When CrFI2 (space group Immm) is calculated with rev-vdW-DF2 (remark: another spin order may be lower), the net moment is 3.0 μB per formula unit.
We ran rVV10 on Fe4CuV5 (space group P4/mmm) (remark: another spin order may be lower) and found that its net moment is 1.40 μB per formula unit.
When MnNi4Mg3O8 (space group I4/mmm) is calculated with r2SCAN+U (remark: the magnetic order is undecided), the net moment is 5.00 μB per formula unit.
When IrBaSiO6 (space group P312) is calculated with PBEsol+SOC, the net moment is 0.32 μB per formula unit.
We ran LDA on Ni3Co3Fe2 (space group Pmmm) (remark: another spin order may be lower) and found that its net moment is 11.09 μB per formula unit.
When LiGaTi2O6 (space group Cm) is calculated with PBEsol, the net moment is 0.00 μB per formula unit.
When Co2La2O5 (space group Pmc2_1) is calculated with r2SCAN, the net moment is 0.00 μB per formula unit.
When AlRh4FeSc2B2 (space group P4/mbm) is calculated with r2SCAN, the net moment is 0.00 μB per formula unit.
We ran r2SCAN on CoV5 (space group Cmmm) and found that its net moment is 0.20 μB per formula unit.
We ran r2SCAN+rVV10 on Sn2ZnHgAs4 (space group I-4) and found that its net moment is 0.00 μB per formula unit.
When Ba2RuTaO6 (space group Fm-3m) is calculated with PBEsol+U+SOC, the net moment is 1.0 μB per formula unit.
We ran r2SCAN on Sn3SrS4 (space group Cm) and found that its net moment is 0.00 μB per formula unit.
We ran PBEsol on CsCl-type BiU and found that its net moment is 2.91 μB per formula unit.
When ZnMnAs (space group P4/nmm) is calculated with PBEsol, the net moment is 0.00 μB per formula unit.
We ran r2SCAN+U on Ni2Ca2O5 (space group Pbam) and found that its net moment is 2.00 μB per formula unit.
We ran TPSS on SnMnTl2Te4 (space group I-42m) and found that its net moment is 0.00 μB per formula unit.
When NaPbBi (space group P-6m2) is calculated with LDA, the net moment is 0.00 μB per formula unit.
We ran r2SCAN on Pb3Zr4CN (space group P6_3mc) and found that its net moment is 0.00 μB per formula unit.
We ran r2SCAN+rVV10 on FeMnCsTe3 (space group C222_1) and found that its net moment is 0.00 μB per formula unit.
We ran r2SCAN+rVV10 on NbNF2 (space group Pnma) and found that its net moment is 0.00 μB per formula unit.
We ran r2SCAN on LiSr4CuNi2N4 (space group Fmmm) and found that its net moment is 0.00 μB per formula unit.
We ran r2SCAN on NaGaCr2O8 (space group C2/m) and found that its net moment is 0.00 μB per formula unit.
We ran r2SCAN+rVV10 on CrGeOS (space group Amm2) and found that its net moment is 0.00 μB per formula unit.
We ran r2SCAN on Na3FeO2 (space group Ibam) and found that its net moment is 0.00 μB per formula unit.